Compound; Symmetry; Method; Remark; Result
MgLa2FeO6; C2/m; PBEsol+SOC; other calculations of this phase find no net moment; total magnetic moment per formula unit 2.00 μB
Mg₃In₂S₆; R3; PBEsol; -; magnetic moment 0.00 μB per formula unit
KPrH₂; P3̄m1; r2SCAN; another spin order may be lower; magnetic moment per formula unit 3.36 μB
L12 CrPt₃; -; HSE06; -; total magnetic moment per formula unit 2.63 μB
Ca₈Cr₇NbO₃₂; I222; r²SCAN+U; the magnetic order is undecided; magnetic moment per formula unit 1.00 μB
VIr₂Al₈; Immm; r2SCAN; -; net magnetic moment 0.00 μB per formula unit
Cs₄K₂Cd₂O; C2/m; r2SCAN; -; magnetic moment per formula unit 0.00 μB
CoAsP; Pbca; r2SCAN; -; magnetic moment per formula unit 0.00 μB